Computed values

PBE0 run on orthorhombic lithium thiogallate finished: unit cell volume (Z = 4) = 321.9 Å³
PBEsol run on B2 MgY in Pm3̄m finished: unit cell volume = 53.00 Å³, number of formula units Z = 1, volume per atom = 26.50 Å³
PBEsol run on ZrO2 in Pca21 finished: cell volume V = 134.8 Å³, number of formula units Z = 4
r2SCAN run on BaCoN in Pnma finished: cell volume V = 1242 Å³, number of formula units Z = 20, volume per atom = 20.70 Å³
vdW-DF2 run on SeCl4 in C2/c finished: unit cell volume (Z = 16) = 2306 Å³
PBE run on HgCuPb₂O₄ in P4/mmm finished: unit-cell volume (Z = 1) = 138.0 Å³
PBEsol run on ordered Ge₀.₃₇₅Si₀.₆₂₅ in R3m finished: volume of the conventional unit cell (hexagonal axes, 24 atoms) = 503.3 Å³
HSEsol run on Zn₇SrTl₂₄Cl₄₀ in I4̄m2 finished: cell volume = 4003 Å³, number of formula units Z = 2
SevenNet-l3i5 (machine-learned potential) run on post-perovskite magnesium metasilicate finished: conventional cell volume = 166.5 Å³, number of formula units Z = 4, volume per atom = 8.323 Å³
r2SCAN+D3(BJ) run on SnTi₂NbS₈ in C2 finished: unit-cell volume = 492.9 Å³, number of atoms in the cell = 24
MS1 run on TiNiSb in F-43m finished: cell volume = 204.7 Å³, number of atoms in the cell = 12
r2SCAN+U run on LiPuSnCl6 in P-31c finished: conventional cell volume (Z = 2) = 492.7 Å³, volume per atom = 27.37 Å³